## ZrTaCSn (space group P3m1), ordered P3m1 structure with 17% unlike-atom pairs
DFT-r2SCAN results
electronic DOS in a window of about ±0.4 eV centered on the Fermi energy: 0.437 states/eV per atom

## La2ZnHfO6 (space group R-3)
DFT-r2SCAN results
CBM effective mass: 3.70 m_0

## bilayer MgPSe3
r²SCAN+rVV10 results
remark: this method failed a lab check: work of separation
work of separation W_sep: 0.235 J/m2

## Rb2NaCaF6 (space group Fm-3m), at a pressure of 3 GPa
PET-OMAD-S (machine-learned potential) results
remark: without LO-TO splitting
ω_max(Γ): 453 cm⁻¹

## Fr4Cu3F10 (space group C2/m)
DFT-r2SCAN results
average Fr Bader charge: 0.94 e
average Cu Bader charge: 1.37 e
average F Bader charge: -0.79 e

## K2LiAlP2 (space group Ibam), point defect C_P
r²SCAN with HSE06 band edges results
300 K emission peak width (FWHM) for capture of a CBM electron by the 0 charge state: 0.34 eV

## Cs2Ce(BO3)2 (space group R-3m)
r²SCAN shifted to the HSE06 gap results
direct absorption onset at α = 1 μm⁻¹: 3.28 eV
calculated optical absorption onset relative to Eg: 0.20 eV
direct absorption onset at α = 10 μm⁻¹: 3.81 eV
α_dir(589 nm): 0.00 per μm
ideal solar cell efficiency η (thickness L = 0.5 μm, direct absorption): 2.2 %

## Nb2RhTe6 (space group C2/m)
r²SCAN+rVV10 results
n(Rh 4d) per atom summed over filled states: 8.4
barycentre of the filled part of the Rh 4d band referenced to the Fermi energy: -2.61 eV
n(Nb 4d) per atom summed over filled states: 4.3
barycentre of the filled part of the Nb 4d band referenced to the Fermi energy: -2.15 eV
n(Te 5s) per atom summed over filled states: 1.8
barycentre of the filled part of the Te 5s band referenced to the Fermi energy: -11.25 eV

## Y2TiPt4Ga3 (space group P-4m2)
DFT-r2SCAN results
Ti spin moment magnitude (with SOC): 0.19 Bohr magnetons
total spin mag. moment incl. SO coupling: 0.49 μB per formula unit

## ordered CdSe0.5S0.5 (space group P3m1)
DFT-r2SCAN results
NLO coefficient d_powder: 10.4 pm/V
maximum SHG coefficient d for parallel pump and harmonic polarizations: 21.9 pm/V
nonlinear optical Miller delta δM: 0.089 pm/V

## Ni3CoS4 (space group P-43m)
DFT-r2SCAN results
main component Vzz of the EFG tensor at Ni: -0.43 ×10²¹ V/m²
EFG asymmetry parameter η at the Ni site: 0.00
absolute value of the nuclear quadrupole coupling constant of nickel: 1.68 MHz
highest pure quadrupole resonance frequency of nickel: 0.842 MHz
main component Vzz of the EFG tensor at Co: 0.00 ×10²¹ V/m²
main component Vzz of the EFG tensor at S: 2.00 ×10²¹ V/m²

## TlNdS2 (space group R-3m), holes
DFT-HSE06 results
Seebeck coefficient α for a doping density of 1e+18/cm³ at 600 K: 448 uV/K
Seebeck coefficient α for a doping density of 1e+19/cm³ at 600 K: 255 uV/K
Seebeck coefficient α for a doping density of 1e+20/cm³ at 600 K: 98 uV/K

## NiTa2Te2O10 (space group P-1)
r²SCAN+U results
G: 59.6 GPa
Young's modulus: 142 GPa
transverse contraction ratio: 0.19
density: 7.35 g/cc
hydrostatic bulk modulus: 73.6 GPa
universal anisotropy index A^U: 0.90

## Mg2TaN3 (space group Cmc21)
r²SCAN shifted to the HSE06 gap results
long-wavelength refractive index: 2.21
high-frequency dielectric constant: 4.87
RI at 589 nm: 2.28
long-wavelength birefringence: 0.077
Δn(589 nm): 0.083
Vd: 26

## Cs2RbAsCl6 (space group Fm-3m)
r²SCAN+rVV10 results
energy above the ground-state hull: 54 meV/atom
E_coh per atom: 3.09 eV per atom
density: 3.17 g/cc

## Sr3Al2Si2 (space group Immm), (010) slab, thickness t = 11.9 Å
DFT-PBEsol results
E_vac − EF: 3.3 eV

## Te in place of Ge at the interface of NiGe(101) on Ge(111), 1.79×10¹⁴ per cm²
DFT-HSE06 results
remark: an idealized interface; the same calculation in r2SCAN failed its lab check
ΦBn: 0.39 eV
hole barrier height: 0.36 eV

## LaZr15O32 (space group P1)
PBE0 results
remark: the magnetic order is undecided
net magnetization: 0.0 μB per atom

## ScPt2Ag (space group P4/mmm)
DFT-PBEsol results
elastic constant C13: 147.4 GPa
elastic constant C33: 275.5 GPa
elastic constant C44: 94.47 GPa
ν_VRH: 0.313
longitudinal sound speed in the polycrystalline material: 4.528 km/s
polycrystalline transverse sound velocity: 2.361 km/s

## K (space group Im-3m)
vdW-DF-cx results
bulk modulus K: 3 GPa
measured: bulk modulus 3.33 GPa (cubic, 298 K)

## CaTi2O5 (space group Pbam), electron self-trapping
DFT-r2SCAN results
energy gain upon self-trapping: 0.43 eV
Ec − Et: 1.00 eV
lattice distortion energy: 0.57 eV

## C12H16Te2 (space group P21)
r²SCAN+rVV10 results
closest C–H contact distance: 1.09 Å
shortest C–C bond length: 1.21 Å
closest C–Te contact distance: 2.03 Å

## GdI4 (space group C2/m)
r²SCAN+rVV10 results
Gd spin moment magnitude (with SOC): 6.98 Bohr magnetons

## Li3BaFeN3 (space group R-3)
DFT-r2SCAN results
me* in the ab plane: 2.4 m_0

## SrLaMnNbO6 (space group Pc)
r²SCAN+U results
energy above the ground-state hull: 0.0 meV/atom
density: 5.90 g/cc

## Ag14ZnSi (space group Amm2)
DFT-r2SCAN results
calculated energy gap: 0.0 eV

## antifluorite Na2O
DFT-r2SCAN results
εs: 6
measured: static permittivity 15 (at 450 MHz)

## BeTlAlSe4 (space group I-4)
PET-OMAD-S (machine-learned potential) results
G_Hill: 23.15 GPa
E_VRH: 58.62 GPa
elastic constant C11: 60.46 GPa
elastic constant C12: 28.75 GPa
elastic constant C13: 34.31 GPa
elastic constant C33: 60.82 GPa

## Sr6YFe(BO3)6 (space group R-3)
r²SCAN+U results
effective density of states in the valence band at 300 K: 7.1e+20 per cm³
spacing between the uppermost valence band and the next one of like spin: 0.00 eV
energy distance to the opposite-spin VBM: 0.15 eV

## MgFeRhO4 (space group P4122), at T = 300 K
r²SCAN+U results
wavenumber below which modes carry 50% of the heat in a polycrystal with 100 nm grains: 104 cm⁻¹
wavenumber below which modes carry 90% of the heat in a polycrystal with 100 nm grains: 218 cm⁻¹

## Sr2PdSb (space group P21/m)
r²SCAN+rVV10 results
n(Pd 4d) per atom summed over filled states: 9.7
barycentre of the filled part of the Pd 4d band referenced to the Fermi energy: -2.58 eV
n(Sb 5s) per atom summed over filled states: 1.7
barycentre of the filled part of the Sb 5s band referenced to the Fermi energy: -9.36 eV
n(Sb 5p) per atom summed over filled states: 4.6
barycentre of the filled part of the Sb 5p band referenced to the Fermi energy: -2.40 eV

## MgZrAs2Se6 (space group Pmc21)
r²SCAN+rVV10 results
ΔEf: -0.8 eV per atom